Simulation summary

rubidium lanthanum oxide RbLaO2 (space group R3m) / HSE06+BSE (remark: doubtful) / E_b (lowest direct exciton): 0.574 eV / photon energy of the first optically allowed exciton resonance: 4.712 eV / refractive index n at 589 nm with electron-hole interaction: 2.014